Formula & Space group & Method & Result \\
\hline
cesium beryllium phosphide (CsBeP) & P4/nmm, #129 & r²SCAN+rVV10 & P 3p partial density of states at the Fermi level per eV per P atom 0.53 \\
ScZr2Ni9 & P4/mmm & DFT-r2SCAN & Sc 3d partial density of states at the Fermi level per eV per Sc atom 0.062; Zr 4d partial density of states at the Fermi level per eV per Zr atom 0.084; Ni 3d partial density of states at the Fermi level per eV per Ni atom 0.40 \\
Hf$_{4}$C$_{3}$N & Pm-3m, #221 & DFT-r2SCAN & Hf 5d partial density of states at the Fermi level per eV per Hf atom 0.19; C 2p partial density of states at the Fermi level per eV per C atom 0.13; N 2p partial density of states at the Fermi level per eV per N atom 0.071 \\
rhodium germanide (Rh$_{3}$Ge$_{2}$) & Cmcm, #63 & DFT-r2SCAN & Rh 4d partial density of states at the Fermi level per eV per Rh atom 0.75; Ge 4s partial density of states at the Fermi level per eV per Ge atom 0.029; Ge 4p partial density of states at the Fermi level per eV per Ge atom 0.17 \\
calcium nickel palladium germanide (Ca$_{2}$NiPd$_{3}$Ge$_{4}$) & P-4m2, #115 & DFT-r2SCAN & Ca 3d partial density of states at the Fermi level per eV per Ca atom 0.34; Ni 3d partial density of states at the Fermi level per eV per Ni atom 0.71; Pd 4d partial density of states at the Fermi level per eV per Pd atom 0.26; Ge 4s partial density of states at the Fermi level per eV per Ge atom 0.055; Ge 4p partial density of states at the Fermi level per eV per Ge atom 0.48 \\
calcium platinum zinc silicide (CaPtZnSi$_{2}$) & I-4m2, #119 & DFT-r2SCAN & Ca 3d partial density of states at the Fermi level per eV per Ca atom 0.26; Pt 5d partial density of states at the Fermi level per eV per Pt atom 0.26; Zn 3d partial density of states at the Fermi level per eV per Zn atom 0.017; Si 3p partial density of states at the Fermi level per eV per Si atom 0.31 \\
intermetallic Ca$_{2}$Ag$_{6}$Sn & C2/m, #12 & DFT-r2SCAN & Ca 3d partial density of states at the Fermi level per eV per Ca atom 0.35; Ag 4d partial density of states at the Fermi level per eV per Ag atom 0.031; Sn 5s partial density of states at the Fermi level per eV per Sn atom 0.036; Sn 5p partial density of states at the Fermi level per eV per Sn atom 0.35 \\
TaPt6Cu5 & Cmmm & DFT-r2SCAN & Ta 5d partial density of states at the Fermi level per eV per Ta atom 0.35; Pt 5d partial density of states at the Fermi level per eV per Pt atom 0.27; Cu 3d partial density of states at the Fermi level per eV per Cu atom 0.14 \\
intermetallic Ca$_{3}$Mg$_{2}$Rh & C2/c, #15 & DFT-r2SCAN & Ca 3d partial density of states at the Fermi level per eV per Ca atom 0.56; Rh 4d partial density of states at the Fermi level per eV per Rh atom 0.32 \\
intermetallic Y$_{4}$Mg$_{3}$Ru$_{2}$ & P2/m, #10 & DFT-r2SCAN & Y 4d partial density of states at the Fermi level per eV per Y atom 0.84; Ru 4d partial density of states at the Fermi level per eV per Ru atom 0.56 \\
intermetallic Fe$_{3}$NiPd$_{12}$ & P4/mmm, #123 & DFT-r2SCAN & Fe 3d partial density of states at the Fermi level per eV per Fe atom 0.42; Ni 3d partial density of states at the Fermi level per eV per Ni atom 1.30; Pd 4d partial density of states at the Fermi level per eV per Pd atom 0.57 \\
Sc2Ge & Pnma & DFT-r2SCAN & Sc 3d partial density of states at the Fermi level per eV per Sc atom 0.55; Ge 4s partial density of states at the Fermi level per eV per Ge atom 0.004; Ge 4p partial density of states at the Fermi level per eV per Ge atom 0.064 \\